RhSc2Mg3 (space group P4/mmm) by PBEsol (remark: doubtful) → average DOS within approximately ±0.2 eV of the Fermi level 0.538 states/eV per atom
Ir4Co3 (space group I4/mmm) by PBEsol (remark: doubtful) → average DOS within approximately ±0.2 eV of the Fermi level 1.165 states/eV per atom
B2 CoAl (space group Pm-3m), +2.4% shear strain between [110] and [001] by HISS → average DOS within approximately ±0.2 eV of the Fermi level 0.178 states/eV per atom, mean Fermi speed 3.667 10⁵ m/s, total energy per atom referenced to zero strain 3.639 meV per atom, shear stress 4.434 GPa
Os2B3 (space group P6_3/mmc), (10-10) slab, 10.1 Å slab by HSE06 → average DOS within approximately ±0.2 eV of the Fermi level 0.191 states/eV per atom
CuInSb (space group I4mm) by HSE03 → average DOS within approximately ±0.2 eV of the Fermi level 0.336 states/eV per atom
ZrIr2Co (space group P4/mmm), -1.2% biaxial strain in the (100) plane by WC (remark: doubtful: the average over energy may be far from the value at the Fermi level itself, and can even change the other way) → average DOS within approximately ±0.2 eV of the Fermi level 0.927 states/eV per atom
PdAgZnIn (space group F-43m) by optB88-vdW → average DOS within approximately ±0.2 eV of the Fermi level 0.298 states/eV per atom, mean Fermi speed 12.00 10⁵ m/s
Cd2Mg2Ca (space group I4/mmm) by TM → average DOS within approximately ±0.2 eV of the Fermi level 0.556 states/eV per atom
In2ZnAl3 (space group P4/mmm) by PBEsol (remark: doubtful) → average DOS within approximately ±0.2 eV of the Fermi level 0.420 states/eV per atom
Ir3Si (space group I4/mcm) by r2SCAN → average DOS within approximately ±0.2 eV of the Fermi level 0.528 states/eV per atom
In2IrBa (space group R3m) by HSEsol → average DOS within approximately ±0.2 eV of the Fermi level 0.477 states/eV per atom, mean Fermi speed 4.950 10⁵ m/s
Heusler AlRh2Hf by r2SCAN → average DOS within approximately ±0.2 eV of the Fermi level 0.740 states/eV per atom, mean Fermi speed 3.635 10⁵ m/s
MgTa2Pt4Zn (space group R-3m), on the lattice of MgHf2Pt4Zn by MS-PBEl (remark: doubtful: a control may not isolate what it is meant to, or may not be quite as described) → average DOS within approximately ±0.2 eV of the Fermi level 0.579 states/eV per atom
Al3CoNb2 (space group R-3m) by v2-sregTM → average DOS within approximately ±0.2 eV of the Fermi level 0.809 states/eV per atom
Bi2CaHg2Na2 (space group R-3m), +1% (0001) biaxial strain by PBEsol → average DOS within approximately ±0.2 eV of the Fermi level 0.334 states/eV per atom, total energy per atom referenced to zero strain 1.197 meV per atom, mean in-plane stress σ∥ (positive = tensile) 0.685 GPa
MgGa2 (space group P63/mmc), (0001) surface, 3.4 Å film by HISS → average DOS within approximately ±0.2 eV of the Fermi level 1.123 states/eV per atom
AlGa2Ti (space group I-4m2), constrained to the ZrGa2Al lattice by HSE06 → average DOS within approximately ±0.2 eV of the Fermi level 0.316 states/eV per atom, mean Fermi speed 6.737 10⁵ m/s
InAg3 (space group P6_3/mmc) by LDA → average DOS within approximately ±0.2 eV of the Fermi level 0.309 states/eV per atom
Ti2VSi3 (space group Amm2), +1% biaxial strain in the (010) plane, other dimensions held by r2SCAN → average DOS within approximately ±0.2 eV of the Fermi level 0.549 states/eV per atom, total energy per atom referenced to zero strain 2.632 meV per atom, mean in-plane stress σ∥ (positive = tensile) 3.243 GPa
Pt2YB2C (space group I4/mmm), [001] axis strained by +2%, remaining dimensions unchanged by HSE06 → average DOS within approximately ±0.2 eV of the Fermi level 0.298 states/eV per atom, total energy per atom referenced to zero strain 6.454 meV per atom, uniaxial normal stress (compression negative) 7.836 GPa
Pd3SnSe5 (space group R3) by HSE06 → average DOS within approximately ±0.2 eV of the Fermi level 0.291 states/eV per atom
Ta3Ti2N5 (space group P-6m2) by LDA → average DOS within approximately ±0.2 eV of the Fermi level 0.527 states/eV per atom, largest atomic spin magnetic moment 0.000 Bohr magnetons
FeUAs2 (space group P4/nmm) by MS-B86bl → average DOS within approximately ±0.2 eV of the Fermi level 1.264 states/eV per atom, spin polarization around the Fermi energy 36.13 %, largest atomic spin magnetic moment 0.701 Bohr magnetons
IrLaBa2O6 (space group C2/m) by vdW-DF2 → average DOS within approximately ±0.2 eV of the Fermi level 0.382 states/eV per atom, spin polarization around the Fermi energy -89.64 %, largest atomic spin magnetic moment 1.097 Bohr magnetons
TaPd (space group P4/nmm) by HSE06 → average DOS within approximately ±0.2 eV of the Fermi level 0.359 states/eV per atom, mean Fermi speed 6.057 10⁵ m/s
NbPt2SSe5 (space group P3m1) by LDA → average DOS within approximately ±0.2 eV of the Fermi level 0.308 states/eV per atom
Cu4Pt5W (space group P4/mmm), (110) slab, 7.8 Å slab by BEEF-vdW → average DOS within approximately ±0.2 eV of the Fermi level 0.642 states/eV per atom
Zn2La4O (space group I4/mmm), (001) slab, 14.6 Å slab by PBEsol → average DOS within approximately ±0.2 eV of the Fermi level 0.880 states/eV per atom
Cu3Ba2S5 (space group Cmmm), +3% (001) biaxial strain by HSE06 → average DOS within approximately ±0.2 eV of the Fermi level 0.218 states/eV per atom, total energy per atom referenced to zero strain 18.06 meV per atom, mean in-plane stress σ∥ (positive = tensile) 3.730 GPa
CdCa2NSb (space group P4/mmm), constrained to the Ca2ZnNSb lattice by WC → average DOS within approximately ±0.2 eV of the Fermi level 0.067 states/eV per atom
NbAu2Co (space group P4/mmm) by PBEsol → average DOS within approximately ±0.2 eV of the Fermi level 1.316 states/eV per atom, mean Fermi speed 1.923 10⁵ m/s, spin polarization around the Fermi energy 41.49 %, VRH shear modulus G 39.62 GPa, VRH-averaged elastic modulus E 111.4 GPa, C11 233.0 GPa
Cu3Sn (space group P63/mmc), +3% biaxial strain in the (11-20) plane by LDA → average DOS within approximately ±0.2 eV of the Fermi level 0.273 states/eV per atom, total energy per atom referenced to zero strain 10.68 meV per atom, mean in-plane stress σ∥ (positive = tensile) 4.421 GPa